Calculated properties

crystal, space group, method, result
Ra2SrUO6, P21/c, r2SCAN, conventional cell volume 360.8 Å³; number of formula units Z 2
Rb6OTe2, #164, SevenNet-l3i5 (machine-learned potential), conventional cell volume 346.4 Å³; number of atoms in the cell 9
Sr2MnZnO2S2, Cm, PET-OMat-S (machine-learned potential), conventional cell volume (16 atoms) 325.3 Å³
LaYCu2, #225, r2SCAN, conventional cell volume (16 atoms) 361.3 Å³